YLiRb2Br6 elpasolite in Fm-3m
functional: r²SCAN+rVV10
total spin moment per formula unit: 0.00 μB

beta-V2O5
functional: HSE06+D3
total spin moment per formula unit: 0.00 μB

Ta2Al3Co3 in C222
functional: r²SCAN
remark: doubtful; another spin order may be lower
total spin moment per formula unit: 3.17 μB

monoclinic BeB2O4 in Cc
functional: HSE06
total spin moment per formula unit: 0.00 μB

orthorhombic MnSeO4 in Cmcm
functional: r²SCAN+U
total spin moment per formula unit: 0.00 μB

orthorhombic NiPr3 in Pnma
functional: r²SCAN
remark: 4f moments left out
total spin moment per formula unit: 0.21 μB

monoclinic Ti3Cu2O8 in C2/m
functional: r²SCAN+U
total spin moment per formula unit: 0.00 μB

cubic V4MgS8 in F-43m
functional: r²SCAN
total spin moment per formula unit: 6.00 μB